compound  symmetry  case  theory  remark  result  observed
PdSbAs  Pmn2_1, orthorhombic  -  DFT-r2SCAN  -  wavenumber of the lowest-lying optical phonon at the Brillouin zone centre (negative if imaginary) 84.35 cm^-1  -
CrTeI  I41md  -  r2SCAN+rVV10 fit to orders  -  spin-wave bandwidth (total-energy mapping method) 151 meV; Curie–Weiss temperature ΘCW from exchange parameters fitted to magnetic orderings 523 K; TC^MFA (total-energy mapping) 523 K; spin-wave stiffness constant from a fit to the energies of magnetic configurations 125 meV Å²  -
VMnAs2  Pnnm, orthorhombic  -  DFT-r2SCAN  -  formation energy from the elements -0.54 eV per atom  -
Mg3MnTe4  Pmn2_1, orthorhombic  -  r2SCAN+rVV10 and HSE06  -  maximum longitudinal piezoelectric stress coefficient 0.23 C/m2; highest longitudinal piezoelectric charge constant d 6.6 pC/N; largest shear piezoelectric strain coefficient 9.7 pC/N; absolute value of the hydrostatic piezoelectric modulus dh 0.2 pC/N; maximum g33 over all directions 92.9 mV m/N; maximum piezoelectric coupling k² for the thickness mode 1.2 %  -
MgMnF4  C2/c, monoclinic  -  r2SCAN+U  -  maximum local spin magnetic moment μ_spin within a sphere 4.28 Bohr magnetons  -
NaCl-type CdS  -  +1.5% [001] uniaxial strain  DFT-HSE06  -  wavenumber of the lowest-lying optical phonon at the Brillouin zone centre (negative if imaginary) 89.71 cm^-1  -
BaRhPdBi2  P2_1/m, monoclinic  -  r2SCAN+rVV10  -  reflectance at 450 nm 30 %; reflectance at 550 nm 42 %; reflectance at 633 nm 51 %; reflectance at 650 nm 53 %  -
SnMoO2  P2/c  -  r2SCAN+U  -  magnetization M 0.00 μB per atom  -
PdCuGa6  C2/m, monoclinic  -  DFT-r2SCAN  -  orbital-resolved DOS at EF for Pd 4d (eV⁻¹ per Pd atom) 0.17; orbital-resolved DOS at EF for Cu 3d (eV⁻¹ per Cu atom) 0.11; orbital-resolved DOS at EF for Ga 4s (eV⁻¹ per Ga atom) 0.049; orbital-resolved DOS at EF for Ga 4p (eV⁻¹ per Ga atom) 0.32  -
Ca2Pt2Cu  Immm, orthorhombic  -  isotropic Eliashberg theory in r2SCAN  -  r2SCAN superconducting transition temperature from isotropic Eliashberg theory 0.0 K  -
In3Cr2Cl7  C2/m, monoclinic  -  r2SCAN+U+rVV10  -  saturation magnetisation μ_0M_s 0.31 T; P(EF) 100 %  -
Au  Cmcm, orthorhombic  -  BEEF-vdW  -  density of states within about 0.2 eV of the Fermi energy 0.298 states/eV per atom; ⟨vF⟩ 13.00 10⁵ m/s; isotropic shear modulus μ (Hill approximation) 20.93 GPa; Hill-averaged Young's modulus 59.17 GPa; polycrystalline Poisson's ratio ν (Hill average) 0.413; longitudinal wave speed cL in a polycrystal 2.848 km/s  Au (Fm-3m): shear modulus 28.2 GPa (polycrystal), Young's modulus 78 GPa (293 K), Poisson's ratio 0.41 (polycrystalline average); Au (phase not stated): longitudinal speed of sound 3.24 km/s (hard drawn, isotropic)
Ta2MoB2  P4/mbm, tetragonal  -  DFT-r2SCAN  -  reflectance at 450 nm 51 %; reflectance at 550 nm 50 %; reflectance at 633 nm 55 %; reflectance at 650 nm 56 %  -
amorphous Si0.4Y0.4La0.2OxNy (N/(N+O) = 0.19)  -  -  DFT-r2SCAN  a learned potential made the glass  energy of formation (E_form) -3.075 eV per atom  -
SnPbGe2Si8  P1, triclinic  -  MN15  -  calculated smallest direct gap 2.134 eV  -
AgFeCr2O8  P-3m1, trigonal  -  r2SCAN+U  -  energy above the ground-state hull 27 meV/atom; ρ 4.01 g cm⁻³  -